{"compound": "TlSO2Cl", "space_group": "P21", "method": "r2SCAN+rVV10", "mean Tl Bader volume [Å³]": 31.0, "mean S Bader volume [Å³]": 13.6, "mean Cl Bader volume [Å³]": 31.4, "mean O Bader volume [Å³]": 18.6}
{"compound": "Cr2ZrTaO8", "space_group": "Cmmm", "method": "r2SCAN+U", "mean Cr Bader volume [Å³]": 7.5, "mean Zr Bader volume [Å³]": 9.9, "mean Ta Bader volume [Å³]": 8.9, "mean O Bader volume [Å³]": 12.3}
{"compound": "CaFeV(P2O7)2", "space_group": "P1", "method": "r2SCAN+U", "mean Ca Bader volume [Å³]": 12.9, "mean Fe Bader volume [Å³]": 7.4, "mean V Bader volume [Å³]": 8.0, "mean P Bader volume [Å³]": 2.8, "mean O Bader volume [Å³]": 15.5}
{"compound": "Ca8Bi5At", "space_group": "I-4", "method": "r2SCAN+rVV10", "mean Ca Bader volume [Å³]": 16.0, "mean Bi Bader volume [Å³]": 54.3, "mean At Bader volume [Å³]": 50.8}
{"compound": "Mg3Ni2Ga9", "space_group": "Immm", "method": "r2SCAN", "mean Mg Bader volume [Å³]": 6.5, "mean Ni Bader volume [Å³]": 15.3, "mean Ga Bader volume [Å³]": 19.5}
{"compound": "Y3PdCu2", "space_group": "P4/mmm", "method": "r2SCAN", "mean Y Bader volume [Å³]": 16.3, "mean Pd Bader volume [Å³]": 27.5, "mean Cu Bader volume [Å³]": 24.8}
{"compound": "Rb3Gd(PO4)2", "space_group": "P-3m1", "method": "r2SCAN", "mean Rb Bader volume [Å³]": 25.2, "mean Gd Bader volume [Å³]": 14.6, "mean P Bader volume [Å³]": 2.8, "mean O Bader volume [Å³]": 17.0}
{"compound": "TlPbIrO4", "space_group": "Imma", "method": "r2SCAN", "mean Tl Bader volume [Å³]": 28.5, "mean Pb Bader volume [Å³]": 20.0, "mean Ir Bader volume [Å³]": 12.8, "mean O Bader volume [Å³]": 12.7}
{"compound": "NdB4", "space_group": "P4/mbm", "method": "r2SCAN", "mean Nd Bader volume [Å³]": 17.5, "mean B Bader volume [Å³]": 9.1}
{"compound": "Sc3PtAl3Ge2", "space_group": "P-62m", "method": "r2SCAN", "mean Sc Bader volume [Å³]": 11.6, "mean Pt Bader volume [Å³]": 36.1, "mean Al Bader volume [Å³]": 8.9, "mean Ge Bader volume [Å³]": 29.9}
{"compound": "WNiIr2", "space_group": "I4/mmm", "method": "r2SCAN", "mean W Bader volume [Å³]": 12.4, "mean Ni Bader volume [Å³]": 10.2, "mean Ir Bader volume [Å³]": 16.1}
{"compound": "MnTeSe4", "space_group": "C2/m", "method": "r2SCAN+rVV10", "mean Mn Bader volume [Å³]": 10.8, "mean Te Bader volume [Å³]": 21.5, "mean Se Bader volume [Å³]": 28.3}
{"compound": "Hf6InAl", "space_group": "P4/mmm", "method": "r2SCAN", "mean Hf Bader volume [Å³]": 19.8, "mean In Bader volume [Å³]": 26.1, "mean Al Bader volume [Å³]": 21.5}
{"compound": "ZrMnIr2", "space_group": "P4/mmm", "method": "r2SCAN", "mean Zr Bader volume [Å³]": 11.6, "mean Mn Bader volume [Å³]": 10.8, "mean Ir Bader volume [Å³]": 20.4}
{"compound": "Ca4CoSn8", "space_group": "Pmm2", "method": "r2SCAN", "mean Ca Bader volume [Å³]": 14.8, "mean Co Bader volume [Å³]": 17.0, "mean Sn Bader volume [Å³]": 32.9}
{"compound": "BaGe7P12", "space_group": "R-3", "method": "r2SCAN", "mean Ba Bader volume [Å³]": 29.3, "mean Ge Bader volume [Å³]": 16.7, "mean P Bader volume [Å³]": 24.2}
{"compound": "Mg6Ga3Sn", "space_group": "P2_1/c", "method": "r2SCAN", "mean Mg Bader volume [Å³]": 8.5, "mean Ga Bader volume [Å³]": 38.9, "mean Sn Bader volume [Å³]": 45.4}
{"compound": "C12H10Cl2N2", "space_group": "P2_1/c", "method": "r2SCAN+rVV10", "mean C Bader volume [Å³]": 9.7, "mean H Bader volume [Å³]": 6.0, "mean N Bader volume [Å³]": 15.6, "mean Cl Bader volume [Å³]": 29.4}
{"compound": "BaYPt2Zn2", "space_group": "P-3m1", "method": "r2SCAN", "mean Ba Bader volume [Å³]": 28.2, "mean Y Bader volume [Å³]": 14.6, "mean Pt Bader volume [Å³]": 30.0, "mean Zn Bader volume [Å³]": 17.6}
{"compound": "La5Au2O2", "space_group": "Fmmm", "method": "r2SCAN+rVV10", "mean La Bader volume [Å³]": 25.8, "mean Au Bader volume [Å³]": 39.1, "mean O Bader volume [Å³]": 14.4}
{"compound": "Ni12B5As", "space_group": "Immm", "method": "r2SCAN", "mean Ni Bader volume [Å³]": 9.8, "mean B Bader volume [Å³]": 6.8, "mean As Bader volume [Å³]": 13.8}
{"compound": "LiPa9O20", "space_group": "P-1", "method": "r2SCAN", "mean Li Bader volume [Å³]": 4.0, "mean Pa Bader volume [Å³]": 15.9, "mean O Bader volume [Å³]": 12.7}
{"compound": "C7H12O4", "space_group": "P-1", "method": "r2SCAN+rVV10", "mean C Bader volume [Å³]": 7.4, "mean H Bader volume [Å³]": 5.1, "mean O Bader volume [Å³]": 17.2}
{"compound": "Sr2Zn3Ga5", "space_group": "P-4m2", "method": "r2SCAN", "mean Sr Bader volume [Å³]": 19.1, "mean Zn Bader volume [Å³]": 19.6, "mean Ga Bader volume [Å³]": 21.3}